Calculated properties

r2SCAN predicts that a defect pair of substitutional P on the Ge site and a missing Ge atom in alpha-quartz germanium dioxide (remark: P_Ge–v_Ge(-3) may not be converged; P_Ge–v_Ge can rearrange into a lower defect) has a metastable transition level above valence band (-2/-3) of 2.92 eV.
r2SCAN gives C on P's site next to a vacancy of In in zinc-blende InP (F-43m) (remark: C_P–v_In can rearrange into a lower defect) a metastable transition level above valence band (-1/-2) of 0.79 eV and a metastable transition level above valence band (-2/-3) of 0.64 eV.
PBE0 predicts that a defect pair of substitutional N on the O site and F in an interstitial position in m-zirconia (remark: N_O–F_i(+3) can rearrange into a lower defect; the host may rearrange around N_O–F_i(+3); N_O–F_i can rearrange into a lower defect) has a metastable transition level above valence band (+3/+2) of 2.34 eV.
r2SCAN predicts that a defect pair of H in an interstitial position and H in an interstitial position in sinoite (disilicon dinitride oxide) has a metastable transition level above valence band (+2/+1) of 2.70 eV.
r2SCAN gives C on N's site next to Li on Al's site in wurtzite AlN (P63mc) (remark: C_N–Li_Al can rearrange into a lower defect) a metastable transition level above valence band (+1/0) of 1.02 eV and a metastable transition level above valence band (0/-1) of 0.66 eV.
HSE06 gives a defect pair of substitutional N on the Te site and H in an interstitial position in sphalerite zinc telluride (remark: the host may rearrange around N_Te–H_i(-2)) a metastable transition level above valence band (-1/-2) of 1.75 eV and a metastable transition level below conduction band (-1/-2) of 0.49 eV.
HSE06 gives Al on Hf's site next to Al on Hf's site in HfO2 (Pca21) a metastable transition level above valence band (-1/-2) of 1.34 eV and a metastable transition level below conduction band (-1/-2) of 4.74 eV.
HSE06 predicts that a defect pair of substitutional Al on the Sn site and substitutional N on the O site in rutile tin dioxide (P4₂/mnm) (remark: Al_Sn–N_O(+3) has rearranged away from the named sites) has a metastable transition level above valence band (+3/+2) of 2.11 eV and a metastable transition level below conduction band (+3/+2) of 0.74 eV.
HSE06 predicts that a defect pair of substitutional C on the O site and substitutional Ti on the In site in bixbyite indium oxide (Ia3̄) has a metastable transition level above valence band (+4/+3) of 1.97 eV, a metastable transition level below conduction band (+4/+3) of 0.64 eV, a metastable transition level above valence band (+3/+2) of 1.94 eV and a metastable transition level below conduction band (+3/+2) of 0.67 eV.
r2SCAN predicts that a defect pair of substitutional C on the N site and substitutional Li on the Ga site in wurtzite gallium nitride (remark: C_N–Li_Ga can rearrange into a lower defect) has a metastable transition level above valence band (+2/+1) of 0.64 eV, a metastable transition level above valence band (+1/0) of 1.34 eV, a metastable transition level above valence band (0/-1) of 0.28 eV and a metastable transition level above valence band (-1/-2) of 0.85 eV.